DFT results

With optB88-vdW, we obtain for the point defect Al_Ge (4-fold site) in ordered LaZn2Sn0.5Ge1.5 [C222] (1 out of 9) (remark: doubtful: it includes the strain energy of another functional's geometry) a substitution energy of -0.39 eV.

With r²SCAN, we obtain for the point defect Y_Ba in BaPtGaSn2 [I4mm] (1 out of 5) a substitution energy of 0.66 eV.

Calculations on the point defect Cd_In in TiAl3-type Pd3In (1 out of 8) with HSE yield a substitution energy of 0.92 eV.

With r²SCAN, we obtain for the point defect Mg_Li in Li2Sn2Se3 [P-1] (1 out of 10) (remark: doubtful: the cells may differ in a second way, such as a distortion that only some of them made, so their differences needn't come from the stated change) a substitution energy of 0.69 eV.

Calculations on the point defect Hf_Ti (site 2 of 2) in Ti3NbGe8 [C222] (1 out of 6) with HSE (remark: doubtful: it includes the strain energy of another functional's geometry) yield a substitution energy of -0.01 eV.

With MS0, we obtain for the point defect Y_Zr in ordered Hf0.5Zr0.5NiGe2 [P4mm] (1 out of 4) (remark: doubtful: it includes the strain energy of another functional's geometry) a substitution energy of 0.23 eV.

With HSE, we obtain for the point defect P_C (site 3 of 3) in Hf4Ti4C5 [R3m] (1 out of 10) a substitution energy of -0.42 eV.

Calculations on the point defect Ba_Sr (15-fold site) in Sr3Ir2Ga4 [C2/m] (1 out of 12) with PET-OMat-S (machine-learned potential) yield a substitution energy of 0.45 eV.

Calculations on the point defect Ta_Zr in Zr2Ni2GeSb [Fdd2] (1 out of 8) with HSE yield a substitution energy of 2.17 eV.

With PET-OMat-S (machine-learned potential), we obtain for the point defect In_Cd in ordered Mg0.25Cd0.5Hg0.25Te [Amm2] (1 out of 8) a substitution energy of 0.39 eV.

With rev-vdW-DF2, we obtain for the point defect Ga_B in Mo5B2P [Fmmm] (1 out of 8) (remark: doubtful: it includes the strain energy of another functional's geometry) a substitution energy of 2.32 eV.

Calculations on the point defect Rh_Bi in rhombohedral elemental bismuth [R-3m] (1 out of 32) with HSE yield a substitution energy of 0.65 eV.

Calculations on the point defect N_O (3-fold site) in Na2MnTeO6 [R3] (1 out of 24) with r2SCAN+rVV10 (remark: doubtful: it includes the strain energy of another functional's geometry) yield a substitution energy of 4.37 eV.

With r²SCAN, we obtain for the point defect In_Sn in Sr4SnO6 [R-3c] (1 out of 4) a substitution energy of 2.45 eV.

With DFT-LDA, we obtain for the point defect Ru_Ta in L12 TaCo3 (1 out of 8) (remark: doubtful: it includes the strain energy of another functional's geometry) a substitution energy of 1.93 eV.

With SevenNet-0 (machine-learned potential), we obtain for the point defect W_Al (4-fold site) in rhombohedral tetraaluminium tricarbide (1 out of 28) a substitution energy of 0.74 eV.

With r2SCAN+D3(BJ), we obtain for the point defect Sb_S (site 1 of 6) in NbWMoS6 [P3m1] (1 out of 24) a substitution energy of 2.37 eV.

Calculations on the point defect Na_Cd in CdIn2O4 (cadmium indium oxide) [I4_1/amd] (1 out of 4) with GGA-PBEsol yield a substitution energy of 0.99 eV.

Calculations on the point defect Pb_Ga (5-fold site) in La2Pt4NiGa3 [C222] (1 out of 9) with HSE yield a substitution energy of 1.34 eV.

With r²SCAN, we obtain for the point defect Pd_Pt in Ca2PtAu [Amm2] (1 out of 6) a substitution energy of 0.53 eV.

Calculations on the point defect Cd_In (8-fold site) in Ca3Zn8In3 [C2/m] (1 out of 6) with r2SCAN+D3(BJ) yield a substitution energy of 0.18 eV.

With r2SCAN+rVV10, we obtain for the point defect Ge_In in ordered CdIn1.5Al0.5O4 [R-3m] (1 out of 6) a substitution energy of 0.82 eV.

With r²SCAN, we obtain for the point defect Hf_Zr in YZrN2 [R-3m] (1 out of 7) a substitution energy of -0.01 eV.

Calculations on the point defect Cd_In in In2GaAs2Sb [I-4m2] (1 out of 10) with HSE (remark: doubtful: it includes the strain energy of another functional's geometry) yield a substitution energy of 0.78 eV.

With TM, we obtain for Ni substituting for Pt (next to 6 Pt and 6 Rh) in Rh2Pt7 [P-31m] (1 in 21) (remark: doubtful: it includes the strain energy of another functional's geometry) a substitution energy of 0.18 eV.

Calculations on Y substituting for Ca in Ca2AgCu3Sn4 [C222] (1 in 6) with vdW-DF (remark: doubtful: it includes the strain energy of another functional's geometry) yield a substitution energy of 0.08 eV.

Calculations on the point defect Sb_Se (site 3 of 4) in Nb2WReSe8 [Pmm2] (1 out of 16) with HSE06+D3(BJ) (remark: doubtful: it includes the strain energy of another functional's geometry) yield a substitution energy of 0.97 eV.

Calculations on the point defect As_Si in YRh4Si2 [P4_2/mnm] (1 out of 8) with MACE-MPA-0 (machine-learned potential) yield a substitution energy of 0.43 eV.

Calculations on the point defect Sn_In (site 7 of 8) in ordered InP0.5As0.375Sb0.125 [Cm] (1 out of 16) with r2SCAN+SOC (remark: doubtful: it includes the strain energy of another functional's geometry) yield a substitution energy of 1.20 eV.

With GGA-PBEsol, we obtain for the point defect Hf_Zr in Mg3Zr2 [R-3m] (1 out of 14) a substitution energy of 0.01 eV.

Calculations on the point defect C_Si in orthorhombic CZSiS (1 out of 4) with r²SCAN yield a substitution energy of 4.21 eV.

With r2SCAN+rVV10, we obtain for Mn substituting for Ni in B2 NiAl [Pm-3m] (1 in 16) a substitution energy of 1.34 eV.